crystal	space group	method	result
VCuAu<sub>2</sub>	P4/mmm, no. 123	r²SCAN	size of the spin moment per vanadium atom with spin-orbit interaction included 2.00 μ_B
CsIn2TiI6	Cm	r2SCAN+U+rVV10	size of the spin moment per titanium atom with spin-orbit interaction included 0.95 μ_B
Cs<sub>2</sub>Tl<sub>2</sub>IrO<sub>4</sub>	C2/m, no. 12	r2SCAN+rVV10	size of the spin moment per iridium atom with spin-orbit interaction included 1.08 μ_B; size of the spin moment per oxygen atom with spin-orbit interaction included 0.24 μ_B
PbMn2Br6	C2/m	r2SCAN+U+rVV10	size of the spin moment per manganese atom with spin-orbit interaction included 4.57 μ_B
Cs<sub>2</sub>PuO<sub>2</sub>Cl<sub>4</sub>	C2/m, no. 12	r2SCAN+U	size of the spin moment per plutonium atom with spin-orbit interaction included 1.52 μ_B; total spin magnetic moment with spin-orbit coupling 1.88 μB per formula unit
Cr<sub>2</sub>MnIr<sub>9</sub>	P-1, no. 2	r²SCAN	size of the spin moment per chromium atom with spin-orbit interaction included 2.50 μ_B; size of the spin moment per manganese atom with spin-orbit interaction included 3.37 μ_B
RbMnSbI6	P312	r2SCAN+U+rVV10	size of the spin moment per manganese atom with spin-orbit interaction included 4.62 μ_B
Rb<sub>2</sub>TlNpCl<sub>6</sub>	P2<sub>1</sub>/c, no. 14	r2SCAN+U	size of the spin moment per neptunium atom with spin-orbit interaction included 3.57 μ_B; total spin magnetic moment with spin-orbit coupling 3.88 μB per formula unit
YPu<sub>2</sub>F<sub>8</sub>	C2/m, no. 12	r²SCAN	size of the spin moment per plutonium atom with spin-orbit interaction included 4.61 μ_B; total spin magnetic moment with spin-orbit coupling 10.73 μB per formula unit
Ta<sub>2</sub>WSe<sub>2</sub>S<sub>4</sub>	P3m1, no. 156	r2SCAN+rVV10	size of the spin moment per tantalum atom with spin-orbit interaction included 0.27 μ_B; total spin magnetic moment with spin-orbit coupling 1.21 μB per formula unit
Rb<sub>5</sub>PuO<sub>6</sub>	C2/m, no. 12	r2SCAN+U	size of the spin moment per plutonium atom with spin-orbit interaction included 1.19 μ_B; total spin magnetic moment with spin-orbit coupling 0.97 μB per formula unit
Rb<sub>2</sub>PuSi<sub>3</sub>O<sub>9</sub>	P6<sub>3</sub>/m, no. 176	r2SCAN+U	size of the spin moment per plutonium atom with spin-orbit interaction included 3.40 μ_B; total spin magnetic moment with spin-orbit coupling 3.84 μB per formula unit
ScMn<sub>3</sub>Pt<sub>4</sub>	Pmma, no. 51	r²SCAN	size of the spin moment per manganese atom with spin-orbit interaction included 4.07 μ_B
FePaV<sub>2</sub>O<sub>6</sub>	P1, no. 1	r2SCAN+U	size of the spin moment per iron atom with spin-orbit interaction included 3.41 μ_B
Li2PuF6	P-31m	r2SCAN+U	size of the spin moment per plutonium atom with spin-orbit interaction included 3.36 μ_B; total spin magnetic moment with spin-orbit coupling 3.84 μB per formula unit
CuMgPtO<sub>4</sub>	Imma, no. 74	r²SCAN	size of the spin moment per copper atom with spin-orbit interaction included 0.66 μ_B